Ca$_5$Ag$_2$Al (#140); r2SCAN; formation energy relative to the convex hull 0.0 meV atom⁻¹; cohesive energy per atom 2.72 eV per atom; total density of states (TDOS) at E$_F$ 0.58 per eV per atom; Sommerfeld constant without mass enhancement 10.96 mJ/(mol K²); D$_{calc}$ 3.08 g/cm^3
Ba$_2$Au$_5$Bi$_3$ (#72); r²SCAN+rVV10; formation energy relative to the convex hull 47 meV atom⁻¹; cohesive energy per atom 3.63 eV per atom; total density of states (TDOS) at E$_F$ 0.31 per eV per atom; Sommerfeld constant without mass enhancement 7.3 mJ/(mol K²); D$_{calc}$ 11.5 g/cm^3; spin-orbit-corrected formation energy per atom -0.488 eV per atom
AlTiBO5 (Pnnm); r²SCAN+U, harmonic; ratio of upper to lower edge of the lowest phonon band gap (r2SCAN+U, 1 if no gap) 1.02; phonon zero-point energy E$_{ZP}$ from r2SCAN with a Hubbard U correction 98.1 meV atom⁻¹; S$_{vib}$ (298 K, r2SCAN+U) 93.6 J/(mol K)
cubic quadruple perovskite CaMn$_7$O$_{12}$; r²SCAN+U; formation energy relative to the convex hull 0.0 meV atom⁻¹; total density of states (TDOS) at E$_F$ 0.12 per eV per atom; Sommerfeld constant without mass enhancement 5.6 mJ/(mol K²); D$_{calc}$ 5.08 g/cm^3
RbYbF$_3$ (#221); r2SCAN; formation energy relative to the convex hull 20 meV atom⁻¹; cohesive energy per atom 4.65 eV per atom; total density of states (TDOS) at E$_F$ 0.66 per eV per atom; Sommerfeld constant without mass enhancement 7.75 mJ/(mol K²); D$_{calc}$ 5.59 g/cm^3; spin-orbit-corrected formation energy per atom -3.552 eV per atom
NiIr$_3$Sb$_8$ (#10); r2SCAN; formation energy relative to the convex hull 49 meV atom⁻¹; cohesive energy per atom 4.21 eV per atom; total density of states (TDOS) at E$_F$ 0.30 per eV per atom; Sommerfeld constant without mass enhancement 8.5 mJ/(mol K²); D$_{calc}$ 9.95 g/cm^3; spin-orbit-corrected formation energy per atom -0.338 eV per atom
Mg$_2$RuGa$_3$ (#166); PBEsol+DMFT; coefficient of the T-linear term in the electronic heat capacity 4.794 mJ/(mol K²)
gamma-brass Ir$_2$Zn$_{11}$; r2SCAN; formation energy relative to the convex hull 0.0 meV atom⁻¹; cohesive energy per atom 2.57 eV per atom; total density of states (TDOS) at E$_F$ 0.29 per eV per atom; Sommerfeld constant without mass enhancement 8.8 mJ/(mol K²); D$_{calc}$ 9.99 g/cm^3; spin-orbit-corrected formation energy per atom -0.220 eV per atom
RuZrNbN2 (R3m); PBEsol+DMFT; coefficient of the T-linear term in the electronic heat capacity 7.805 mJ/(mol K²)
TaNi$_{12}$Ga$_3$ (#123); r2SCAN; formation energy relative to the convex hull 1 meV atom⁻¹; cohesive energy per atom 4.83 eV per atom; total density of states (TDOS) at E$_F$ 0.50 per eV per atom; Sommerfeld constant without mass enhancement 18.9 mJ/(mol K²); D$_{calc}$ 10.06 g/cm^3; spin-orbit-corrected formation energy per atom -0.313 eV per atom
Y$_2$Cu$_2$Sn$_3$ (#63); r2SCAN; formation energy relative to the convex hull 46 meV atom⁻¹; cohesive energy per atom 4.23 eV per atom; total density of states (TDOS) at E$_F$ 0.28 per eV per atom; Sommerfeld constant without mass enhancement 4.69 mJ/(mol K²); D$_{calc}$ 7.15 g/cm^3; spin-orbit-corrected formation energy per atom -0.539 eV per atom
D022 hafnium trialuminide (HfAl3); r²SCAN, harmonic, at constant volume; r²SCAN-calculated harmonic lattice heat capacity C$_v$ at 298 K 89.2 J/(mol K)
K$_4$CdBr$_6$ (#167); r²SCAN+rVV10; vib. entropy (50 K) 99 J/(mol K); vib. entropy (100 K) 236 J/(mol K); vib. entropy (200 K) 410 J/(mol K); vib. entropy (298 K) 517 J/(mol K); vib. entropy (600 K) 707 J/(mol K); vib. entropy (1000 K) 847 J/(mol K)
Fe$_3$As$_2$ (#164), lattice parameters set to Ru$_3$As$_2$ values; PBEsol+DMFT; coefficient of the T-linear term in the electronic heat capacity 102.35 mJ/(mol K²)
Cu2FeTi3(PO4)6 (P1); r²SCAN+U; formation energy relative to the convex hull 17 meV atom⁻¹; total density of states (TDOS) at E$_F$ 0.27 per eV per atom; Sommerfeld constant without mass enhancement 22.7 mJ/(mol K²); D$_{calc}$ 3.35 g/cm^3
perovskite TbVO$_3$ (#62); r²SCAN+U; C$_v$(50 K) 13.5 J/(mol K); C$_v$(100 K) 36.5 J/(mol K); C$_v$(200 K) 75.5 J/(mol K); C$_v$(298 K) 96.5 J/(mol K); C$_v$(600 K) 116.0 J/(mol K); C$_v$(1000 K) 121.5 J/(mol K)
Hf$_3$RuAl$_3$Si$_2$ (#189); r2SCAN; formation energy relative to the convex hull 76 meV atom⁻¹; cohesive energy per atom 5.75 eV per atom; total density of states (TDOS) at E$_F$ 0.55 per eV per atom; Sommerfeld constant without mass enhancement 11.61 mJ/(mol K²); D$_{calc}$ 8.68 g/cm^3; spin-orbit-corrected formation energy per atom -0.694 eV per atom
V$_4$HfSiN$_2$ (#187); PBEsol+DMFT; coefficient of the T-linear term in the electronic heat capacity 20.280 mJ/(mol K²)
Zr$_4$RhZn (#123); r2SCAN; C$_v$(50 K) 52.8 J/(mol K); C$_v$(100 K) 106.8 J/(mol K); C$_v$(200 K) 136.8 J/(mol K); C$_v$(298 K) 143.4 J/(mol K); C$_v$(600 K) 148.2 J/(mol K); C$_v$(1000 K) 148.8 J/(mol K)
Mn$_4$Ir$_2$GaSi (#115); r2SCAN; formation energy relative to the convex hull 4 meV atom⁻¹; cohesive energy per atom 4.82 eV per atom; total density of states (TDOS) at E$_F$ 0.21 per eV per atom; Sommerfeld constant without mass enhancement 3.92 mJ/(mol K²); D$_{calc}$ 10.86 g/cm^3; spin-orbit-corrected formation energy per atom -0.482 eV per atom
Ca$_4$Cu$_3$Si (#25); r2SCAN; formation energy relative to the convex hull 46 meV atom⁻¹; cohesive energy per atom 3.31 eV per atom; total density of states (TDOS) at E$_F$ 0.50 per eV per atom; Sommerfeld constant without mass enhancement 9.44 mJ/(mol K²); D$_{calc}$ 3.28 g/cm^3
Ta$_2$Co (#140), +2% (110) biaxial strain, out-of-plane dimension fixed; PBEsol+DMFT; coefficient of the T-linear term in the electronic heat capacity 6.732 mJ/(mol K²)
HfTi$_2$Ni$_2$ (#127); r2SCAN; formation energy relative to the convex hull 88 meV atom⁻¹; cohesive energy per atom 5.29 eV per atom; total density of states (TDOS) at E$_F$ 0.94 per eV per atom; Sommerfeld constant without mass enhancement 11.10 mJ/(mol K²); D$_{calc}$ 8.59 g/cm^3; spin-orbit-corrected formation energy per atom -0.284 eV per atom
Ag$_3$Zn (#12); r2SCAN; formation energy relative to the convex hull 15 meV atom⁻¹; cohesive energy per atom 2.53 eV per atom; total density of states (TDOS) at E$_F$ 0.26 per eV per atom; Sommerfeld constant without mass enhancement 2.44 mJ/(mol K²); D$_{calc}$ 9.79 g/cm^3